First-principles data

crystal, symmetry, system, method, remark, result
Au (110)/HfS3 (001) interface, -, -, r²SCAN+rVV10, -, shortest nearest-neighbor distance across the interface 2.56 Å; interface dipole 0.325 eV
C4H9Br3FMnN, P21, -, r²SCAN+rVV10, -, average electron effective mass 16.00 m_e
D019 Ir3Mo, -, -, r2SCAN, -, vib. free energy (50 K) 31 meV per atom; vib. free energy (100 K) 28 meV per atom; vib. free energy (200 K) 10 meV per atom; vib. free energy (298 K) -18 meV per atom; vib. free energy (600 K) -148 meV per atom; vib. free energy (1000 K) -381 meV per atom
InOSc2Y, P4/mmm, -, r2SCAN, -, spectral width of the hyperbolic regime 0.00 eV; interband ε_2 averaged over 800–2500 nm 16
Pd8Zr, I4/mmm, -, r2SCAN, -, V_zz at the Zr nucleus -0.43 ×10²¹ V/m²; EFG asymmetry parameter η at the Zr site 0.00; magnitude of C_Q(Zr) 1.82 MHz; max. NQR freq. (Zr) 0.546 MHz
NiO8Sr4W, Cmmm, -, r2SCAN, -, ΔE_f -2.7 eV/atom
BrPoRh, C2/m, "2D sheet, layer count 1", optB88-vdW, -, E_vac − E_VBM 5.2 eV
Ni2TiGa, P63/mmc, -, r2SCAN, -, N(E_F) 0.28 per eV per atom
SiTi2, I4/mcm, -, r2SCAN, -, ρ_a(300 K) 35 μΩ·cm; ρ_c(300 K) 18 μΩ·cm
a-La18.18Hf18.18O63.64, -, "point defect Va_O, avg. over sites, E_F = 0 at the VBM, O2 molecule reference", r2SCAN, the same calculation in HSE06 failed its lab check; a learned potential made the glass, E_form for charge state +2 0.19 eV; E_form for charge state +1 3.17 eV; E_form for charge state 0 6.51 eV; E_form for charge state -1 10.29 eV; E_form for charge state -2 14.31 eV
AuCa2CuP2, P-6m2, -, SevenNet-0 (machine-learned potential), without LO-TO splitting, top zone-centre optical mode 310 cm⁻¹
LaPd2Y, P4/mmm, -, PBEsol+DMFT, -, computed E_gap 0.0 eV
YIr2In5, Immm, -, r2SCAN, -, worst-axis ρ_0λ 23.7 ×10⁻¹⁶ Ω m²
InSiP3, Pnma, at 300 K, r2SCAN, -, median free path ℓ of the phonons that carry heat 25 nm; median group speed of heat-conducting phonon modes 3.0 km s⁻¹; median phonon scattering time for heat-carrying modes 10 ps
YAuS2, Pnma, -, r2SCAN, -, electron effective mass along the c axis 0.75 m_e; effective mass of electrons along the crystallographic b axis 0.78 m_e; electron m* (∥ a) 1.2 m_e
BaPd5Ga2, Immm, -, r2SCAN, -, interband ε_2 averaged over 800–2500 nm 28
As2GeTe4, R-3m, hole-type charge carriers, HSE06+SOC, -, thermopower at room temperature for a doping level of 1e+18 cm⁻³ 407 uV/K; thermopower at room temperature for a doping level of 1e+19 cm⁻³ 223 uV/K; thermopower at room temperature for a doping level of 1e+21 cm⁻³ 41 uV/K
Ni2Si2Zr, I4/mmm, -, r2SCAN, -, (1/ρ)(dρ/dT) at room temperature 0.38 % per K; 77 K resistivity 1.6 μΩ·cm; 8 nm wire resistivity at room temperature along the best of three axes 17 μΩ·cm; current-weighted MFP at room temperature 8.6 nm; Drude lifetime τ_D at room temperature 14 fs; Wiedemann–Franz estimate of κ_e at room temperature 59 W/mK
ZrCuGe, P4/nmm, -, N12, -, density of states N(E) averaged over approximately E_F ± 0.2 eV 0.391 states/eV per atom
amorphous Zr0.7Mg0.3O1.7 on GaN, -, -, dielectric-dependent PBE0, a learned potential made the glass, computed gate dielectric bandgap 5.718 eV
C7H7N2O8Pr, P-1, -, r²SCAN+rVV10, -, bulk modulus B 30 GPa
CoSc3, Cmcm, -, r2SCAN, -, magnetic moment on the cobalt atom 0.96 μ_B
LiPaS4Tl2, P2/m, -, r²SCAN+rVV10 shifted to the HSE06 gap, -, computed excess of the optical onset over the energy gap 0.87 eV; direct-transition absorption onset at α = 10 × 10⁴ cm⁻¹ 3.08 eV; direct-transition absorption coefficient α(589 nm) 0.00 per μm; ideal solar conversion efficiency of a 0.5 micron thick PV cell without phonon-assisted absorption 6.5 %
C8H8O2, P-1, -, r²SCAN+rVV10 shifted to the HSE06 gap, -, refractive index in the long-wavelength limit 1.78; optical dielectric constant 3.15; refractive index n (λ = 589 nm) 1.83; birefringence Δn at long wavelengths 0.466; birefringence at 589 nm 0.537; V-number 19